DFT results

PBEsol gives trigonal KTlBr2 (space group P-3m1) a conventional cell volume (Z = 1) of 140.5 Å³ and a volume per atom of 35.13 Å³.
HSEsol predicts that rhombohedral Nb2Co3Cu (space group R-3m) (remark: doubtful: the cells may be in different spin or electronic states, so their differences needn't come from the stated change) has a cell volume V (hexagonal axes, Z = 3) of 221.0 Å³.
r²SCAN predicts that tetragonal MnCoSi2 (space group P4/mmm) has a unit cell volume (Z = 1) of 41.40 Å³ and a volume per atom of 10.35 Å³.
r²SCAN+rVV10 gives monoclinic CaLaCrVO6 (space group Pc) a unit-cell volume of 223.2 Å³, a number of formula units Z of 2 and a volume per atom of 11.16 Å³.